DFT results

At the DFT (r2SCAN) level, Mn3FeAl11 [P1] shows a bulk modulus of 109 GPa.

According to DFT (r2SCAN), MgHgPtO4 [Imma, no. 74] has a magnesium electric field gradient (V_zz) of 1.94 ×10²¹ V/m², a Mg quadrupolar asymmetry parameter η_Q of 0.78, a modulus of the magnesium nuclear quadrupole coupling e²Qq/h of 9.36 MHz and a Mg NQR frequency ν_NQR (highest line) of 2.57 MHz.

According to DFT (r2SCAN), Ir2CuSn [Fm-3m, no. 225] has a Drude plasma frequency of 5.76 eV, a root-mean-square Fermi velocity of 7.83 ×10⁵ m/s and a resistivity–mean free path product (ρλ) of 12.1 ×10⁻¹⁶ Ω m².

At the r2SCAN shifted to the HSE06 gap level, Na4Pa3NbN8 [R-3m, no. 166] shows a static index of refraction (electronic only) of 2.58, an optical dielectric constant of 6.65, a n(589 nm) of 2.79, a static electronic birefringence of 0.541, a birefringence at 589 nm of 0.675 and a direct absorption onset at α = 1 μm⁻¹ of 2.92 eV.

According to hybrid DFT (HSE06), a vacancy–Si defect pair (V(Sc)–Si(Sc)) in cubic Sc2O3 (remark: the host may rearrange around Si_Sc–v_Sc(+3); the host may rearrange around v_Sc(+2); a lower state of v_Sc(+2) may be missing) has a pair binding energy for (Si(Sc)–V(Sc))^{+3} from Si(Sc)^{+1} + V(Sc)^{+2} (energy cost of separating the pair) of 0.87 eV.

According to r2SCAN+rVV10 with HSE06 band edges, the Nb2O5 (100)/Mg2Sn (111) heterojunction has a valence band offset (Nb2O5 relative to Mg2Sn) of -4.22 eV and a conduction band offset (Nb2O5 relative to Mg2Sn) of -0.15 eV.

According to DFT (PBEsol), Mg2Pb4Se5I [P2/m, no. 10] (close dopant pair) (remark: doubtful: the cells may differ in a second way, such as a distortion that only some of them made, so their differences needn't come from the stated change) has a pair interaction energy (negative = attractive) of -0.081 eV.

At the r2SCAN with HSE06 band edges level, N at the O position in Ag3BO3 [R-3c, no. 167] shows a number of unpaired spins in charge state +1 of 0.00, a number of unpaired spins in charge state 0 of 1 and a number of unpaired spins in charge state -1 of 0.00.

At the DFT (r2SCAN) level, Mn2Ni4Zn3 [P-3m1] shows an elastic constant C11 of 284 GPa, an elastic constant C12 of 107 GPa, an elastic constant C13 of 70.2 GPa, an elastic constant C33 of 307 GPa, an elastic constant C44 of 51.9 GPa and an elastic constant C14 of 48.8 GPa.

According to DFT (r2SCAN), Al0.63Hf0.37O0.825N0.573 glass (remark: a learned potential made the glass) has a zero-frequency dielectric constant of 13.6.

At the DFT (PBEsol) level, the (010) surface of Sc6IrAg5 [Cmmm] (14.3 Å film) shows a density of states N(E) averaged over approximately E_F ± 0.2 eV of 0.880 states/eV per atom.

According to r2SCAN+U, Bi2CoSbO8 [Cmmm] has a bulk resistivity times mean free path along the axis where the product is largest of 112 ×10⁻¹⁶ Ω m².

At the hybrid DFT (HSE06) level, a Mg–Al defect pair (Mg(Hf)–Al(Hf)) in monoclinic HfO2 [P21/c, no. 14] (remark: shallow levels aren't counted) shows a lowest stable charge state of -3 e.

At the DFT (r2SCAN) level, RhPdZn2 [P4/mmm] shows a CIE L* of 79, an a* value of 3, a color parameter b* of 3 and a CIELAB chroma C* of 4.

At the PET-OMat-S (machine-learned potential) level, Mg2YPt2 [I4/mmm, no. 139] shows an E_form of -0.87 eV/atom.

At the r2SCAN+rVV10 with HSE06 band edges level, the Xe (110)/ZnTe (110) heterojunction shows a valence band offset (Xe relative to ZnTe) of -2.99 eV and a conduction band offset (Xe relative to ZnTe) of 1.95 eV.